Calculated properties

[r2SCAN+rVV10] Rb₃ThNp₃Se₈ in C2/m: opposite-spin valence band edge below the VBM = 1.60 eV, spin splitting between the conduction band edges = 0.30 eV
[r2SCAN+U] CuPdF₄ in P2₁/c: opposite-spin valence band edge below the VBM = 0.03 eV, spin splitting between the conduction band edges = 0.47 eV
[r2SCAN+U] Cs₂ZnFe₃F₁₂ in C2/m: opposite-spin valence band edge below the VBM = 1.63 eV, spin splitting between the conduction band edges = 0.01 eV
[r2SCAN] Li₃Ce₂PuS₆ in C2/m: opposite-spin valence band edge below the VBM = 2.02 eV, spin splitting between the conduction band edges = 0.59 eV
[r2SCAN+U] MnSnRuO₆ in P4₂nm: opposite-spin valence band edge below the VBM = 0.53 eV, spin splitting between the conduction band edges = 1.13 eV
[r2SCAN+U] V₄O₃F₉ in P1: opposite-spin valence band edge below the VBM = 0.40 eV, spin splitting between the conduction band edges = 0.43 eV
[r2SCAN+U] KNpVCl6 in P-31c: opposite-spin valence band edge below the VBM = 2.47 eV, spin splitting between the conduction band edges = 0.76 eV
[r2SCAN] K₂ThF₇ in C2/c: opposite-spin valence band edge below the VBM = 0.00 eV, spin splitting between the conduction band edges = 5.95 eV
[r2SCAN+U] Sr₂YMoO₆ in P2₁/c: opposite-spin valence band edge below the VBM = 1.85 eV, spin splitting between the conduction band edges = 0.53 eV
[r2SCAN+U] Rb2NpF8 in I4/mmm: opposite-spin valence band edge below the VBM = 0.82 eV, spin splitting between the conduction band edges = 0.84 eV
[r2SCAN+U] BaVMoO₆ in C2: opposite-spin valence band edge below the VBM = 1.64 eV, spin splitting between the conduction band edges = 0.39 eV
[r2SCAN+rVV10] Na2AcPuTe4 in P2/m: opposite-spin valence band edge below the VBM = 0.59 eV, spin splitting between the conduction band edges = 1.05 eV
[r2SCAN+U] Tl₂InNpI₆ in R3: opposite-spin valence band edge below the VBM = 0.24 eV, spin splitting between the conduction band edges = 0.68 eV
[r2SCAN+U] Ti2OF5 in P3221: opposite-spin valence band edge below the VBM = 3.76 eV, spin splitting between the conduction band edges = 0.45 eV
[r2SCAN+rVV10] C₆H₁₆Br₆N₄O₄Re in P1̄: opposite-spin valence band edge below the VBM = 0.59 eV, spin splitting between the conduction band edges = 0.47 eV
[r2SCAN+U] ZnV₂O(PO₄)₂ in Pnma: opposite-spin valence band edge below the VBM = 2.06 eV, spin splitting between the conduction band edges = 1.28 eV
[r2SCAN+U] Ba₄FeRh₂O₉ in P321: opposite-spin valence band edge below the VBM = 0.06 eV, spin splitting between the conduction band edges = 0.01 eV
[r2SCAN+U+rVV10] NaAg2CrBr6 in R3: opposite-spin valence band edge below the VBM = 0.03 eV, spin splitting between the conduction band edges = 1.51 eV
[r2SCAN+rVV10] Na₂TlGdI₆ in C2: opposite-spin valence band edge below the VBM = 0.03 eV, spin splitting between the conduction band edges = 0.82 eV
[r2SCAN+rVV10] C12H12N8NiO in P-1: opposite-spin valence band edge below the VBM = 0.01 eV, spin splitting between the conduction band edges = 0.32 eV
[r2SCAN+U] Tl2PuBr2Cl4 in C2/m: opposite-spin valence band edge below the VBM = 0.17 eV, spin splitting between the conduction band edges = 1.10 eV
[r2SCAN+rVV10] Ni(NH3)4(SCN)2 in C2/m: opposite-spin valence band edge below the VBM = 0.27 eV, spin splitting between the conduction band edges = 0.55 eV
[r2SCAN+U] ErCrO₄ in I4₁22: opposite-spin valence band edge below the VBM = 2.08 eV, spin splitting between the conduction band edges = 0.66 eV
[r2SCAN+U+rVV10] Rb2CoCl4 in Pnma: opposite-spin valence band edge below the VBM = 0.07 eV, spin splitting between the conduction band edges = 0.07 eV
[r2SCAN] CaCuPuS₃ in Cmcm: opposite-spin valence band edge below the VBM = 1.03 eV, spin splitting between the conduction band edges = 0.66 eV
[r2SCAN+U] CsFePO₄·6H₂O in P1: opposite-spin valence band edge below the VBM = 1.46 eV, spin splitting between the conduction band edges = 0.08 eV
[r2SCAN] Gd₆OsO₁₂ in R3̄: opposite-spin valence band edge below the VBM = 0.97 eV, spin splitting between the conduction band edges = 0.59 eV
[r2SCAN] NbP2O7 in Pca21: opposite-spin valence band edge below the VBM = 3.63 eV, spin splitting between the conduction band edges = 0.48 eV
[r2SCAN+U] KWO(P₂O₇) in P2₁/c: opposite-spin valence band edge below the VBM = 1.88 eV, spin splitting between the conduction band edges = 0.45 eV